amorphous Si0.7Al0.3O1.85 on GaN | dielectric-dependent PBE0 (remark: a learned potential made the glass) | theoretical gate dielectric bandgap: 8.938 eV
amorphous B0.7Hf0.3ON0.43 gate dielectric on GaN | dielectric-dependent PBE0 (remark: a learned potential made the glass) | theoretical gate dielectric bandgap: 6.426 eV
amorphous Al0.8Si0.2O1.16N0.29 on GaN | dielectric-dependent PBE0 (remark: a learned potential made the glass) | theoretical gate dielectric bandgap: 6.461 eV
amorphous B0.8Mg0.2O1.4 on InAs | dielectric-dependent PBE0 (remark: a learned potential made the glass; this method failed its lab check) | theoretical gate dielectric bandgap: 8.943 eV
amorphous Nb0.7Ti0.3O1.43N0.61 gate dielectric on Si | dielectric-dependent PBE0 (remark: a learned potential made the glass; this method failed its lab check) | theoretical gate dielectric bandgap: 3.186 eV
amorphous Ge0.6Al0.4O1.1N0.47 gate dielectric on single-layer WS2 | dielectric-dependent PBE0 (remark: a learned potential made the glass; this method failed its lab check) | theoretical gate dielectric bandgap: 5.122 eV
amorphous GaScO3 gate dielectric on single-layer WSe2 | dielectric-dependent PBE0 (remark: a learned potential made the glass; this method failed its lab check) | theoretical gate dielectric bandgap: 5.430 eV
amorphous Zr0.6Mg0.4O1.6 gate dielectric on Si | dielectric-dependent PBE0 (remark: a learned potential made the glass; this method failed its lab check) | theoretical gate dielectric bandgap: 6.003 eV